DFT results

DFT-r2SCAN gives Ti4PdSi (P4/mcc, tetragonal) a dNN(Pd–Pd) of 2.55 Å, a dNN(Si–Si) of 2.55 Å and a nearest-neighbour Ti–Si distance of 2.62 Å. DFT-r2SCAN gives MgPdP (P2_1/m, monoclinic) a nearest-neighbour Pd–P distance of 2.41 Å and a nearest-neighbour Mg–P distance of 2.59 Å. r2SCAN+rVV10 predicts that C10H9Cl2NO3 (P-1) has a nearest-neighbour C–H distance of 1.08 Å, a nearest-neighbour O–N distance of 1.23 Å, a dNN(C–C) of 1.33 Å, a nearest-neighbour C–O distance of 1.34 Å and a nearest-neighbour C–Cl distance of 1.72 Å. DFT-r2SCAN predicts that IrPd2Zn8 (Immm, orthorhombic) has a nearest-neighbour Ir–Zn distance of 2.56 Å, a nearest-neighbour Pd–Zn distance of 2.57 Å and a dNN(Zn–Zn) of 2.63 Å. DFT-r2SCAN gives ScCo3As2 (C2/m, monoclinic) a nearest-neighbour Co–As distance of 2.22 Å, a nearest-neighbour Sc–As distance of 2.80 Å and a nearest-neighbour Sc–Co distance of 2.83 Å. DFT-r2SCAN gives Sc4Ru2PdIn (R-3m, rhombohedral) a nearest-neighbour Sc–Pd distance of 2.74 Å, a nearest-neighbour Sc–Ru distance of 2.80 Å and a nearest-neighbour Sc–In distance of 2.90 Å. r2SCAN+rVV10 gives Ba2CuAuN (P4/mmm, tetragonal) a nearest-neighbour Cu–N distance of 1.85 Å, a nearest-neighbour Ba–N distance of 2.84 Å and a nearest-neighbour Ba–Au distance of 3.39 Å. DFT-r2SCAN predicts that YV6Sn6 (P6/mmm, hexagonal) has a dNN(V–V) of 2.74 Å, a nearest-neighbour V–Sn distance of 2.78 Å and a nearest-neighbour Y–Sn distance of 3.04 Å.